Calculated properties

* Pd2NiF8 in C2/m: HISS (remark: not the ground state; doubtful) total spin moment 0.00 μB/formula unit
* Fe2Co2Al7 in C2/m: rSCAN total spin moment 4.98 μB/formula unit
* Ca2Sn3O8 in C2/m: HSE total spin moment 0.00 μB/formula unit
* KZr6AlSi9Te2 in P-4m2: r2SCAN+rVV10 total spin moment 0.00 μB/formula unit
* CaBi(PO4)Cl2 in P21: r2SCAN+rVV10 total spin moment 0.00 μB/formula unit
* Fe2Sn in P6_3/mmc: HSE (remark: another spin order may be lower) total spin moment 5.30 μB/formula unit
* MgNi2Ta2O8 in C2/c: r²SCAN (remark: another spin order may be lower) total spin moment 4.00 μB/formula unit
* Ti3Ta2Al2 in R-3m: r²SCAN total spin moment 0.00 μB/formula unit
* Sc7TiP8 in Fm-3m: r²SCAN total spin moment 0.00 μB/formula unit
* Sc2Te3 (scandium(III) telluride) in Immm: HSE total spin moment 0.00 μB/formula unit
* Np2Pt2Tl in P4/mbm: r²SCAN (remark: not the ground state) total spin moment 7.63 μB/formula unit
* NaBe3NiF9 in P-6c2: r²SCAN (remark: another spin order may be lower) total spin moment 2.00 μB/formula unit
* TiHg in P4/nmm: optB86b-vdW total spin moment 0.33 μB/formula unit
* KVF2Cl2 in P4/mmm: r2SCAN-L (remark: another spin order may be lower) total spin moment 2.00 μB/formula unit
* Cs3AgCa2F9 in C2/m: r²SCAN total spin moment 1.00 μB/formula unit
* Ti6MoNi5 in Immm: r²SCAN total spin moment 0.00 μB/formula unit
* AgCuHgGeTe4 in I-4: r2SCAN+rVV10 total spin moment 0.00 μB/formula unit
* HfSnN2 in R3m: r2SCAN+rVV10 total spin moment 0.00 μB/formula unit
* In4Se3 (tetraindium triselenide) in Pnnm: r2SCANh total spin moment 0.00 μB/formula unit
* Mn4NiSb4 in P63/mmc: r²SCAN total spin moment 14.88 μB/formula unit
* Sr2CoO3F in C2221: r²SCAN total spin moment 0.00 μB/formula unit
* SrZnO2 (strontium zinc oxide) in P3_121: r²SCAN total spin moment 0.00 μB/formula unit
* NdCuOTe in P4/nmm: r2SCAN+rVV10 (remark: 4f moments left out) total spin moment 0.00 μB/formula unit
* Cu2Mg2O3 in Pmn21: r²SCAN total spin moment 0.00 μB/formula unit